Task: estimate the a hydrogen-like model (on r2SCAN+rVV10's band mass) result for an Ag interstitial (Ag_i) in Bi3SbTe6 (space group R-3m) (remark: a hydrogen-like estimate).
Answer: E_C − E_D 0.00 eV and depth of the defect's deepest level from the nearer band edge 0.00 eV

Task: estimate the r2SCAN+rVV10 result for Zr4Mg3N7 (space group I4/mmm).
Answer: reflectance difference between polarizations at 1064 nm 74 points

Q: What does DFT (r2SCAN) give for Sc6As2P3Te (space group C2/m)?
A: The unscreened Drude plasma energy is 3.20 eV, the smallest eigenvalue of the unscreened plasma frequency tensor is 2.94 eV, the lowest-energy plasmon is 17.45 eV, the interband absorption edge is 0.69 eV, the total solar absorptance of an opaque surface is 61 % and the visible light transmission (VLT) through a 10 nm film is 34 %.

Task: estimate the DFT (r2SCAN) result for YRu2GeSi (space group I4mm).
Answer: density of states N(E) averaged over approximately E_F ± 0.2 eV 0.468 states/eV per atom